{"compound": "ZrS2 on GaSe", "method": "r2SCAN+rVV10", "binding energy [meV/Å²]": 13.0, "spacing [Å]": 3.45, "interface dipole [eV]": 0.101}
{"compound": "AgAsNa2Se4", "space_group": "I-4", "method": "r2SCAN + spin-orbit coupling", "valence spin splitting [meV]": 20, "conduction spin splitting [meV]": 18, "conduction spin splitting coefficient α [eV Å]": 0.11}
{"compound": "Cl4GaLi", "space_group": "P21/c", "method": "r2SCAN meta-GGA", "elastic constant (C46) [GPa]": -0.1}
{"compound": "melt-quenched amorphous 58ZrO2–23HfO2–19SrO (mol%)", "method": "r2SCAN meta-GGA", "remark": "a learned potential made the glass", "static dielectric constant": 22.122}
{"compound": "MoNi12Ga3", "space_group": "P4/mmm", "method": "r2SCAN meta-GGA", "field gradient Vzz (Mo) [×10²¹ V/m²]": 3.89, "field gradient's asymmetry (Mo)": 0.00, "quadrupole coupling size (Mo) [MHz]": 2.07, "highest NQR line (Mo) [MHz]": 0.621}
{"compound": "BRh6Zr2", "space_group": "Fm-3m", "method": "r2SCAN meta-GGA", "mean Bader charge (Zr) [e]": 1.80, "mean Bader charge (Rh) [e]": -0.63, "mean Bader charge (B) [e]": 0.17}
{"compound": "ordered SnS0.25Se0.75", "space_group": "Cmmm", "method": "SOGGA", "volume [Å³/atom]": 25.2}
{"compound": "F6NaRh", "space_group": "R-3", "method": "SevenNet-0 (machine-learned potential)", "remark": "doubtful: it relaxed to a cell whose proportions differ from the given one's by over 8%", "lowest optical phonon at the zone centre (negative if imaginary) [cm⁻¹]": 42.10}
{"compound": "CCo3(100) slab", "space_group": "Pnma", "system": "outermost layer Co, subsurface C", "method": "r2SCAN meta-GGA", "tensile surface stress averaged over directions [N/m]": 3.4}
{"compound": "BaInLiS3", "space_group": "Cmcm", "method": "vdW-DF3-opt2", "density [g/cm³]": 4.46, "energy above competing phases [meV/atom]": 16}
{"compound": "TlPrTe2", "space_group": "R-3m", "system": "electrons", "method": "r2SCAN + spin-orbit coupling", "remark": "The undoped crystal's own electrons and holes change the coefficient by 10 μV/K or more up to 10¹⁸ per cm³ at 600 K and up to 10¹⁹ at 900 K, and the second set's often at heavier doping and lower temperature too. Those values hang on the gap, and on giving electrons and holes the same relaxation time. r2SCAN usually makes a gap too narrow. In the DFT code and without spin-orbit coupling, HSE06 gives these bands a gap of 0.95 eV", "Seebeck coefficient at 600 K (doping 1e+18 per cm³) [μV/K]": -657, "Seebeck coefficient at 600 K (doping 1e+19 per cm³) [μV/K]": -477, "Seebeck coefficient at 600 K (doping 1e+20 per cm³) [μV/K]": -282, "Seebeck coefficient at 600 K (doping 1e+21 per cm³) [μV/K]": -105}
{"compound": "AsB4P2Sb", "space_group": "P-4m2", "method": "PET-OMAD-S (machine-learned potential)", "remark": "without LO-TO splitting", "highest zone-center phonon frequency [cm-1]": 732}
{"compound": "NiF2(101) with a Sr3V2O8(0001) overlayer, lattice match 2", "method": "r2SCAN+rVV10", "work of separation [J/m²]": 0.751, "shortest distance across [Å]": 2.01, "interface dipole [eV]": -2.19}
{"compound": "SZr2", "space_group": "Pnnm", "method": "DFT (PBEsol)", "bulk modulus [GPa]": 143}
{"compound": "periclase (MgO)", "system": "V_O", "method": "DD-RSH-CAM", "remark": "further charges may be stable", "transition level above valence band (+2/+1) [eV]": 3.93, "transition level below conduction band (+2/+1) [eV]": 4.64, "transition level above valence band (+1/0) [eV]": 5.19, "transition level below conduction band (+1/0) [eV]": 3.38}
{"compound": "Rh2Sc3Y2(100) slab", "space_group": "C2/m", "system": "outermost layer half a plane of Sc, subsurface Sc and YRh", "method": "r2SCAN meta-GGA", "surface energy [J/m2]": 1.08}
{"compound": "GeHf2O8Zr", "space_group": "I-42m", "method": "r2SCAN meta-GGA", "mean on site force constant (Hf) [N/m]": 376, "mean on site force constant (Zr) [N/m]": 333, "mean on site force constant (Ge) [N/m]": 521, "mean on site force constant (O) [N/m]": 250}
{"compound": "C12H14CoN4O5Se2", "space_group": "P-1", "method": "r2SCAN+rVV10", "electrons per atom (filled shells, N 2p)": 3.0, "band centre from the valence band top (filled shells, N 2p) [eV]": -5.51, "electrons per atom (filled shells, H 1s)": 0.5, "band centre from the valence band top (filled shells, H 1s) [eV]": -7.52, "electrons per atom (filled shells, Se 4p)": 4.3, "band centre from the valence band top (filled shells, Se 4p) [eV]": -1.72}
{"compound": "Ba3YIrO6", "space_group": "R-3c", "system": "at 300 K", "method": "r2SCAN meta-GGA", "cubic forces at classical thermal displacements percent of harmonic": 16, "four phonon percent of heat carrying phonons scattering": 4, "tunnelling percent of conductivity": 5}
{"compound": "Li7Sn2", "space_group": "Cmmm", "system": "p-type transport", "method": "HSE06 + spin-orbit coupling", "Seebeck coefficient at 900 K (doping 1e+18 per cm³) [μV/K]": -12, "Seebeck coefficient at 900 K (doping 1e+19 per cm³) [μV/K]": -12, "Seebeck coefficient at 900 K (doping 1e+20 per cm³) [μV/K]": -11, "Seebeck coefficient at 900 K (doping 1e+21 per cm³) [μV/K]": -4}
{"compound": "La2MgNi4Sn3", "space_group": "P-4m2", "method": "r2SCAN meta-GGA", "interband ε2 (0.5 eV)": 81, "interband ε2 (0.75 eV)": 35, "interband ε2 (1 eV)": 21, "interband ε2 (1.25 eV)": 19, "interband ε2 (1.5 eV)": 18, "interband ε2 (2 eV)": 12}
{"compound": "In2Te3", "space_group": "Cc", "system": "electrons in the conduction band", "method": "r2SCAN + spin-orbit coupling", "remark": "The undoped crystal's own electrons and holes change the coefficient by 10 μV/K or more up to 10¹⁸ per cm³ at 900 K, and the second set's often at heavier doping and lower temperature too. Those values hang on the gap, and on giving electrons and holes the same relaxation time. r2SCAN usually makes a gap too narrow. HSE06 gives these bands a gap of 1.03 eV", "Seebeck coefficient at 600 K (doping 1e+18 per cm³) [μV/K]": -395, "Seebeck coefficient at 600 K (doping 1e+19 per cm³) [μV/K]": -234, "Seebeck coefficient at 600 K (doping 1e+20 per cm³) [μV/K]": -167, "Seebeck coefficient at 600 K (doping 1e+21 per cm³) [μV/K]": -100}
{"compound": "rock-salt SrSe", "space_group": "Fm-3m", "method": "r2SCAN+rVV10", "mean on site force constant (Sr) [N/m]": 77, "mean on site force constant (Se) [N/m]": 75}
{"compound": "ordered K0.5Rb0.5Au", "space_group": "P4/mmm", "method": "r2SCAN meta-GGA", "remark": "without LO-TO splitting", "highest zone-center phonon frequency [cm-1]": 132}
{"compound": "FeNi3Te4", "space_group": "P-43m", "method": "r2SCAN meta-GGA", "electrons per atom (filled shells, Te 5p)": 4.4, "band centre from the Fermi level (filled shells, Te 5p) [eV]": -3.57}
{"compound": "CuGa2LaPd4", "space_group": "R-3m", "method": "r2SCAN meta-GGA", "resistivity times mean free path along worst axis [×10⁻¹⁶ Ω m²]": 22.5}
{"compound": "RhRuV2", "space_group": "Amm2", "method": "r2SCAN meta-GGA", "states at the Fermi level [per eV per atom]": 0.61}
{"compound": "MgNb5Rh6", "space_group": "P2/m", "method": "r2SCAN meta-GGA", "mean Bader charge (Mg) [e]": 1.58, "mean Bader charge (Nb) [e]": 1.11, "mean Bader charge (Rh) [e]": -1.19}
{"compound": "Rb2LiGaF6", "space_group": "R-3m", "method": "r2SCAN meta-GGA", "mean Bader basin volume (Rb) [Å³]": 22.7, "mean Bader basin volume (Li) [Å³]": 3.2, "mean Bader basin volume (Ga) [Å³]": 6.4, "mean Bader basin volume (F) [Å³]": 14.1}
{"compound": "MgMnP2O7", "space_group": "P21/c", "method": "HSE06 hybrid DFT", "sizes of the largest moments within atomic spheres (Mn) [μB]": 4.25}
{"compound": "half-Heusler BiHoPt", "method": "r2SCAN meta-GGA", "states at the Fermi level per eV per atom of its element (Ho 5d)": 0.030, "states at the Fermi level per eV per atom of its element (Pt 5d)": 0.001, "states at the Fermi level per eV per atom of its element (Bi 6s)": 0.002, "states at the Fermi level per eV per atom of its element (Bi 6p)": 0.008}
{"compound": "Au5Ca4Zn2", "space_group": "P2/m", "method": "r2SCAN meta-GGA", "interband ε2 (3 eV)": 5.3, "interband ε2 (5 eV)": 4.8}